Task: estimate the r2SCAN+rVV10 result for Cu2ZnGeTe3S [Cm].
Answer: conventional cell volume (16 atoms) 390.7 Å³